{"formula": "BaCaF6Mg", "sg": "P-31c, #163", "xc": "DFT-r2SCAN", "remark": "has imaginary modes", "most negative phonon frequency [cm-1]": -27, "highest phonon frequency ω_max [cm-1]": 512, "highest LO phonon frequency at Γ [cm-1]": 512}
{"formula": "Sr2ScWO6", "sg": "R-3", "xc": "r²SCAN+U", "remark": "has imaginary modes", "most negative phonon frequency [cm-1]": -236, "highest phonon frequency ω_max [cm-1]": 825}
{"formula": "CaO3V", "sg": "C2/c, #15", "xc": "r²SCAN+U", "remark": "has imaginary modes", "most negative phonon frequency [cm-1]": -71}
{"formula": "Al6Cd4MoO16", "sg": "I-43m, #217", "xc": "DFT-r2SCAN", "remark": "has imaginary modes", "most negative phonon frequency [cm-1]": -34, "highest phonon frequency ω_max [cm-1]": 965}
{"formula": "Ga2SnSe4", "sg": "Cccm", "xc": "r²SCAN+rVV10", "remark": "has imaginary modes", "most negative phonon frequency [cm-1]": -49, "highest phonon frequency ω_max [cm-1]": 290}
{"formula": "CuMg6MnO8", "sg": "P4/mmm", "xc": "r²SCAN+U", "remark": "has imaginary modes", "most negative phonon frequency [cm-1]": -296}
{"formula": "In3MoO7", "sg": "P2_1, #4", "xc": "r²SCAN+U", "remark": "has imaginary modes", "most negative phonon frequency [cm-1]": -65, "highest phonon frequency ω_max [cm-1]": 902, "highest LO phonon frequency at Γ [cm-1]": 902}
{"formula": "Sr2IrTaO6", "sg": "C2/m", "xc": "DFT-r2SCAN", "remark": "has imaginary modes", "most negative phonon frequency [cm-1]": -48, "highest phonon frequency ω_max [cm-1]": 860}